{"formula": "Pr2TiO5", "sg": "Pnma", "case": "for T = 600 K", "xc": "r2SCAN", "50% thermal conductivity accumulation frequency at 100 nm grain size [cm⁻¹]": 67, "90% thermal conductivity accumulation frequency at 100 nm grain size [cm⁻¹]": 326}
{"formula": "terbium calcium oxyborate (Ca4TbO(BO3)3)", "sg": "Cm", "case": "for T = 300 K", "xc": "r2SCAN", "50% thermal conductivity accumulation frequency at 100 nm grain size [cm⁻¹]": 88, "90% thermal conductivity accumulation frequency at 100 nm grain size [cm⁻¹]": 331}
{"formula": "rhombohedral Lu6UO12", "case": "for T = 300 K", "xc": "r2SCAN", "50% thermal conductivity accumulation frequency at 100 nm grain size [cm⁻¹]": 57, "90% thermal conductivity accumulation frequency at 100 nm grain size [cm⁻¹]": 225}
{"formula": "thallium(I) orthoborate (Tl3BO3)", "sg": "P63/m", "case": "for T = 300 K", "xc": "r2SCAN", "50% thermal conductivity accumulation frequency at 100 nm grain size [cm⁻¹]": 30}
{"formula": "NdZnSbO", "sg": "P4/nmm", "case": "for T = 300 K", "xc": "r2SCAN", "50% thermal conductivity accumulation frequency at 100 nm grain size [cm⁻¹]": 68, "90% thermal conductivity accumulation frequency at 100 nm grain size [cm⁻¹]": 365}
{"formula": "La2CrSbO7", "sg": "Imma", "case": "for T = 300 K", "xc": "r²SCAN+U", "50% thermal conductivity accumulation frequency at 100 nm grain size [cm⁻¹]": 74, "90% thermal conductivity accumulation frequency at 100 nm grain size [cm⁻¹]": 241}
{"formula": "Ru2TiSi", "sg": "Fm-3m", "case": "for T = 300 K", "xc": "r2SCAN", "50% thermal conductivity accumulation frequency at 100 nm grain size [cm⁻¹]": 176, "90% thermal conductivity accumulation frequency at 100 nm grain size [cm⁻¹]": 281}
{"formula": "La2SnS5", "sg": "Pbam", "case": "for T = 300 K", "xc": "r2SCAN", "50% thermal conductivity accumulation frequency at 100 nm grain size [cm⁻¹]": 72, "90% thermal conductivity accumulation frequency at 100 nm grain size [cm⁻¹]": 167}